At the PET-OMat-S (machine-learned potential) level, CuGePSe in R3m, rhombohedral shows a unit-cell volume (hexagonal axes, 12 atoms) of 252.3 Å³ and a volume per atom of 21.02 Å³.
At the r2SCAN+D3(BJ) level, SrBi2O4 in C2/m shows a unit-cell volume (28 atoms) of 500.4 Å³.